Calculated properties

rhombohedral LuFeAl2O6 in R32 was studied in SevenNet-0 (machine-learned potential) (remark: not the ground state), where its cell volume V (hexagonal axes, 30 atoms) equals 292.5 Å³ and its volume per atom equals 9.749 Å³.

orthorhombic Mg3VO4 in Cmmm was studied in PBEsol+U (remark: not the ground state), where its volume of the conventional unit cell equals 153.6 Å³, its number of atoms in the cell equals 16 and its volume per atom equals 9.599 Å³.